Calculated properties

Formula; Symmetry; System; Method; Remark; Result
Si2CN4; Aea2; +2.4% uniaxial strain parallel to [100]; HISS; -; lowest q = 0 optical phonon frequency ν_opt (minus sign if imaginary) 113.7 cm⁻¹
cubic diamond (carbon); -; Ga_{C} defect; DD-RSH-CAM; -; "0–0 transition energy for electron capture starting from charge state 0 4.31 eV; mean energy of the phonons coupled to electron capture by a center of charge 0 139 meV"
(10-1) InSb3S6 surface; P21/m; top layer S (out of SbS), then In and S, from the bulk band edges; HSE06; -; CBM depth below vacuum 4.57 eV
Ba3Zn4Sn4; Immm; -; r²SCAN; metallic, and in good metals electrons carry most of the heat; "bulk/shear modulus ratio 1.47; longitudinal sound velocity 3.70 km/s; shear wave velocity 2.21 km/s; average elastic wave velocity v_m 2.44 km/s; θ_D 237 K; κ_L,min 0.48 W m⁻¹ K⁻¹"
CuAg3; -; (110)-oriented film, thickness ≈ 8 Å, indexed as {100} in the underlying cubic cell, Cd substituted for the outermost Ag; PBEsol; doubtful; average DOS within approximately ±0.2 eV of the Fermi level 0.284 states/eV per atom
Ba3GeS4; P4/mmm; -; PET-OMat-S (machine-learned potential); -; "Hill-averaged shear modulus G_H 23.44 GPa; Young's modulus (Voigt–Reuss–Hill average) 59.23 GPa; elastic stiffness constant C11 69.79 GPa; elastic stiffness constant C12 37.86 GPa; elastic stiffness constant C13 17.04 GPa; elastic stiffness constant C33 92.02 GPa"
RhNiLaSbAs; P4/nmm; -; r²SCAN; -; N(E_F) with SOC 0.33 per eV per atom
In2LaCsI6; R3; -; r²SCAN; -; "unit-cell parameter a 8.780 Å; c-axis length 23.20 Å"
C10H15ClN4O2S; P-1; -; r²SCAN+rVV10; -; volume 9.6 Å3/atom
Rh6BaSi4; P-6m2; -; HSE06; -; average DOS within approximately ±0.4 eV of the Fermi level 0.253 states/eV per atom
Zn2CdTe3; Cc; vanadium atom occupying a Zn lattice site, Wyckoff site 4a, x = 0.0, y = 0.25, z = 0.5; r²SCAN+rVV10 with HSE06 band edges; -; "transition level ε(1+/0) measured from the VBM 0.82 eV; donor ionization energy (1+/0) 1.19 eV"
GaCd2AgTe4; I-42m; -; HSE06; -; calculated bandgap 1.40 eV
Ga7Te10 (01-12)/cubic GeTe (110); -; -; r²SCAN+rVV10; -; "work per unit area to separate the interface into two free surfaces 0.51 J/m2; shortest distance across the interface 2.54 Å; interfacial dipole shift 0.37 eV"
(001) B19′ CuZr surface; -; top layer Zr, then Cu; r²SCAN; -; E_vac − E_F 3.49 eV
LiNiYSi2; I-4m2; -; HSE06; -; lowest q = 0 optical phonon frequency ν_opt (minus sign if imaginary) 158.8 cm⁻¹
6H-zinc(II) sulfide; -; S_{Zn} defect, Wyckoff site 2a, x = 0, y = 0, z = 0; DD-RSH-CAM; -; emission linewidth at 300 K for hole capture by the -1 charge state 0.61 eV